| formula | space group | method | result |
|---|---|---|---|
| ordered Sc0.5Al0.5N | C2 | PET-OMAD-S (machine-learned potential) | volume of the unit cell (24 atoms) 235.4 Å³; volume per atom 9.807 Å³ |
| Mn3(P2O7)2 | P21/c | r²SCAN+U | volume of the unit cell (Z = 2) 509.9 Å³ |
| HgPt7O16 | C2/m | r2SCAN | volume of the unit cell 530.9 Å³; number of atoms in the cell 48 |
| SrCaCo2N2 | Pmmm | r2SCAN | volume of the unit cell 97.02 Å³; number of formula units Z 1; volume per atom 16.17 Å³ |
| Zr3S2Te4 | P3m1 | rVV10 | volume of the unit cell 257.3 Å³; number of formula units Z 1; volume per atom 28.59 Å³ |
| ZrPdPb2 | P4/nmm | PBEsol | volume of the unit cell 175.5 Å³; number of formula units Z 2 |
| LiVMoO6 | Cm | r2SCAN | volume of the unit cell 209.3 Å³; number of atoms in the cell 18 |
| ZrSi6C3Ge4 | Imm2 | PBEsol | volume of the unit cell (Z = 2) 459.3 Å³; volume per atom 16.40 Å³ |